Calculated properties

Ti4GaC2Se (P-6m2) was studied in DFT-r2SCAN, where its lattice constant a equals 3.167 Å, its lattice constant c equals 12.48 Å, its density equals 5.578 g/cm³, its mean distance to the nearest neighbour equals 2.284 Å and its shortest distance between two atoms equals 2.134 Å.